Computed values

Task: estimate the DFT (PBE) result for the (110) surface of B2 cesium hydride (t_film = 16.3 Å).
Answer: height difference between the highest and lowest nuclei in the film 13.57 Å and smallest interatomic separation 3.189 Å